Calculated properties

We ran r2SCAN meta-GGA on AcPuO<sub>4</sub> (space group R-3m, #166) and found that its density ρ is 10.17 g/cc, its energy above the lowest-energy combination of other phases is -34 meV per atom and its energy of cohesion is 6.43 eV atom⁻¹.